Calculated properties

crystal & system & functional & Seebeck coefficient at 600 K (doping 1e+18 per cm³) [μV/K] & Seebeck coefficient at 600 K (doping 1e+19 per cm³) [μV/K] & Seebeck coefficient at 600 K (doping 1e+20 per cm³) [μV/K] & Seebeck coefficient at 600 K (doping 1e+21 per cm³) [μV/K] \\
\hline
NaCl-type barium telluride & p-type conduction & HSE06 with spin–orbit coupling & 574 & 377 & 193 & 83 \\